First-principles data

When Ge₂MoO₇ (P2₁, No. 4) is calculated with r²SCAN+rVV10, the unit cell volume is 258.8 Å³ and the number of atoms in the cell is 20.

When Pa2Ru2Sn (P4/mbm) is calculated with DFT-r2SCAN, the unit cell volume (Z = 2) is 206.2 Å³.

When In₄Al₂B₂Sb₃As₅ (Amm2, No. 38) is calculated with DFT-r2SCAN, the unit cell volume (Z = 2) is 801.8 Å³ and the volume per atom is 25.05 Å³.

When CaZn₂Ga (R-3m, No. 166) is calculated with optB86b-vdW, the unit cell volume (hexagonal axes) is 245.8 Å³ and the number of formula units Z is 3.

When Sr₄PBiS (I4mm, No. 107) is calculated with DFT-PBEsol, the unit cell volume (14 atoms) is 479.6 Å³.

When TiAuB (P-3m1, No. 164) is calculated with DFT-PBEsol, the unit cell volume (6 atoms) is 76.29 Å³.

When olivine LiScGeO₄ is calculated with DFT-HSE06, the unit cell volume is 317.2 Å³, the number of atoms in the cell is 28 and the volume per atom is 11.33 Å³.

We ran r²SCAN+rVV10 on ZnSb₂ (P4₁2₁2, No. 92) and found that its unit cell volume (Z = 8) is 735.6 Å³.

We ran r²SCAN+rVV10 on PtPb (P63/mmc) and found that its unit cell volume is 87.76 Å³, its number of atoms in the cell is 4 and its volume per atom is 21.94 Å³.

We ran RPBE on orthorhombic Ag₂CrO₄ (remark: it relaxed far from the starting structure) and found that its unit cell volume is 594.2 Å³ and its number of formula units Z is 4.

When delafossite CuAlO₂ (R-3m, No. 166) is calculated with DFT-PBEsol, the unit cell volume (hexagonal axes) is 119.1 Å³ and the number of formula units Z is 3.

We ran DFT-HSE06 on AgHg₂GaSe₄ (I-42m, No. 121) and found that its unit cell volume is 436.5 Å³, its number of formula units Z is 2 and its volume per atom is 27.28 Å³.

When Ag₇Ga₃ (C2/m, No. 12) is calculated with DFT-PBEsol, the unit cell volume is 327.5 Å³ and the number of atoms in the cell is 20.

We ran r²SCAN+rVV10 on Ba₃Ti₂O₅Br₂ (I4/mmm, No. 139) and found that its unit cell volume (Z = 2) is 434.6 Å³.

We ran DFT-r2SCAN on pyrite IrO₂ and found that its unit cell volume (Z = 4) is 116.5 Å³.

We ran SevenNet-0 (machine-learned potential) on NiAg (Pm-3m, No. 221) and found that its unit cell volume (Z = 1) is 27.99 Å³.